Calculated properties

DFT (r2SCAN) run on CaGeO3 wollastonite finished: E_b (hydrogenic donor) = 152.9 meV, a_B* of a hydrogen-like donor = 6.42 Å, ε_static (point-charge screening) = 7.7